Simulation summary

Compound	Symmetry	Functional	Anisotropic Eliashberg T_c (r2SCAN, with any spin-orbit correction) [K]
Nb6Mo5Ru	Immm	anisotropic Eliashberg theory in r²SCAN	0.0